{"formula": "La2HfRh3As4", "sg": "P-4m2", "xc": "r²SCAN", "lanthanum electric field gradient (V_zz) [×10²¹ V/m²]": -0.57, "La quadrupolar asymmetry parameter η_Q": 0.54, "size of the La NMR quadrupolar coupling C_Q [MHz]": 2.83, "frequency of the uppermost La NQR line [MHz]": 0.589, "hafnium electric field gradient (V_zz) [×10²¹ V/m²]": 9.15, "Hf quadrupolar asymmetry parameter η_Q": 0.00}
{"formula": "amorphous Te-Sb-Ag (33.6 at.% Sb and 3.9 at.% Ag, balance Te)", "xc": "r2SCAN+rVV10", "remark": "a learned potential made the glass; this method failed its lab check; its conductivities tend to be low", "k_AF (T = 300 K) [W/(m·K)]": 0.149, "D_th at 300 K [mm²/s]": 0.129}
{"formula": "NaNiIO6", "sg": "P312", "xc": "r²SCAN", "energy separation between the two highest valence bands [eV]": 0.01}
{"formula": "AgCo3CuAl3", "sg": "P4mm", "xc": "MACE-MPA-0 (machine-learned potential)", "cell volume per atom [Å³/atom]": 13.0}